Simulation summary

- CsNa2Zn3Sb3 (P-62m): HSEsol magnetic moment 0.00 μB/formula unit